According to linear response in r²SCAN, TiP-type HfP has an electron-phonon coupling constant λ of 0.26.

According to linear response in r²SCAN, Nb₄NiGa (space group P4/mcc) has an electron-phonon coupling constant λ of 0.64.

At the linear response in r²SCAN level, Ti₃NbN₄ (space group I4/mmm) (spin-orbit: if heavy) shows an electron-phonon coupling constant λ of 1.16.

At the linear response in r²SCAN level, ScW₂C₃ (space group P6₃/mmc) shows an electron-phonon coupling constant λ of 0.64.